Computed values

Crystal & Space group & Case & Method & Calculated least direct gap [eV] \\
\hline
Zn$_2$MoO$_4$(SeO$_3$) & P2$_1$ & with r2SCAN cell and atomic positions & LAK & 4.24 \\